[r2SCAN] NbNpO4 (space group C2/c), 237Np Mössbauer spectroscopy: Np isomer shift relative to NpAl2 = 28 mm/s
[r2SCAN+rVV10] NpSrBa2S6 (space group P21/c), 237Np Mössbauer spectroscopy: Np isomer shift relative to NpAl2 = -37 mm/s
[r2SCAN] Li7NpS6 (space group R3), 237Np Mössbauer spectrum: Np isomer shift relative to NpAl2 = -21 mm/s
[r2SCAN+rVV10] NpZnRbS3 (space group Cmcm), 237Np Mössbauer spectroscopy: Np isomer shift relative to NpAl2 = 23 mm/s
[r2SCAN] NpLa3Sr2N6 (space group C2/m), 237Np Mössbauer spectroscopy: Np isomer shift relative to NpAl2 = -27 mm/s
[r2SCAN] VNpTlO6 (space group C2), 237Np Mössbauer spectroscopy: Np isomer shift relative to NpAl2 = -46 mm/s
[r2SCAN+rVV10] Na4MnNp3Se8 (space group R-3m), 237Np Mössbauer spectrum: Np isomer shift relative to NpAl2 = 13 mm/s
[r2SCAN] NpInNaCl6 (space group P-31c), 237Np Mössbauer spectroscopy: Np isomer shift relative to NpAl2 = -4 mm/s
[r2SCAN] NpSc2PbO8 (space group Cmmm), 237Np Mössbauer spectroscopy: Np isomer shift relative to NpAl2 = -62 mm/s